Values from experiment

composition & method & conventional cell volume \\
\hline
MnTiO3 (pyrophanite, ilmenite type, R-3, hexagonal axes, Z = 6, 298 K, X-ray diffraction) & experiment & 326.3 Å³, or 10.88 Å³ per atom \\